First-principles data

[DFT (r2SCAN)] ordered Mg0.5Zn0.5O in C2/m, -2% strain applied along the [010] axis: maximum first-shell Mg–neighbour separation r_max = 2.128 Å, average transverse strain = 0.515 %